formula	space group	system	theory	remark	result
film of InVO4 (011) (Cmcm) on InS (101) (Pnnm)	-	-	r2SCAN+rVV10	-	work of interfacial separation 0.70 J/m2; shortest interatomic distance across the interface 2.26 Å; dipole potential step across the interface 0.38 eV
SrMg4Ga	Cmcm, No. 63	-	DFT (r2SCAN)	-	unscreened free-carrier plasma energy ħω_p 4.00 eV; lowest principal unscreened plasma frequency 3.41 eV; lowest plasmon frequency 10.90 eV; plasmonic figure of merit −ε′/ε″ at 633 nm 0.29; fraction of incident sunlight absorbed by an opaque specimen 32 %; visible light transmission (VLT) through a 10 nm film 19 %
PbSn2S2Se	Cmc2_1, No. 36	-	DFT-PBEsol	-	min. optical phonon freq. at Γ (imag. as negative) 37.04 cm-1
ScHf3Zr3	P63/m	-	DFT (r2SCAN)	-	average interband ε₂ between 800 and 2500 nm 40
BaRu2P2	I4/mmm	-	DFT-PBEsol	-	calculated energy band gap 0.00 eV
ScZrSnC	P-3m1	-	DFT (r2SCAN)	-	DOS at E_F 0.48 per eV per atom
wurtzite aluminum nitride	-	interstitial He (He_i) diffusion, q = 0	DFT (r2SCAN)	-	E_m along [0 0 1] 1.76 eV; three-dimensional diffusion barrier (upper limit) 2.12 eV
Hg3S2Te	Cc	P1 order	DFT (r2SCAN)	doubtful	E_f -0.18 eV per atom
Rh3Zn2Sb	P-3m1	+2% uniaxial strain along [11-20]	PET-OMat-S (machine-learned potential)	-	min. optical phonon freq. at Γ (imag. as negative) 92.58 cm-1
Ba5Bi3F	I4/mcm	-	r2SCAN+rVV10	-	compression modulus 28 GPa
La2Zn	C2/m, No. 12	-	DFT (r2SCAN)	-	L* (CIELAB colour) 88; color coordinate a* -3; b* (CIELAB color) 1; C* 3
a-Si74H26 (at.%, 2.096 g/cm3)	-	-	r2SCAN+rVV10	a learned potential made the glass; this method failed its lab check; its conductivities tend to be low	k_AF (T = 100 K) 0.345 W/(m·K); k_AF (T = 150 K) 0.441 W/(m·K); k_AF (T = 200 K) 0.498 W/(m·K); k_AF (T = 250 K) 0.533 W/(m·K); k_AF (T = 400 K) 0.582 W/(m·K); k_AF (T = 500 K) 0.595 W/(m·K)
Cu2MnSnTe2S2	C2	-	r2SCAN + SOC	-	magnetocrystalline anisotropy energy per unit volume 0.17 MJ/m³; magnetic anisotropy ΔE 0.21 meV per magnetic atom
Tl3ThBr7	Cm, No. 8	Th 4f7/2 core-level photoemission	hybrid DFT (HSE06)	-	electron binding energy with the valence band edge E_v taken as zero 330.44 eV
BiO2	C2/c	-	r2SCAN+U+rVV10	-	E_f -1.21 eV per atom
a-Ge27Se57S16	-	-	DFT (r2SCAN)	a learned potential made the glass	ε(0) 6.998